DFT results

a film of AlGaN2(010) on Ni(100) was studied in r2SCAN+rVV10 (remark: this method missed its lab check), where its out-of-plane static ε_r of the film equals 8.77.